DFT results

Mn₄MgO₈ (space group C2/m) / r²SCAN+U / mean Bader basin volume V_Bader of Mg: 4.3 Å3 / mean Bader basin volume V_Bader of Mn: 7.7 Å3 / mean Bader basin volume V_Bader of O: 12.3 Å3
Ni₃Mn (space group R-3m) / r2SCAN / mean Bader basin volume V_Bader of Mn: 10.1 Å3 / mean Bader basin volume V_Bader of Ni: 11.5 Å3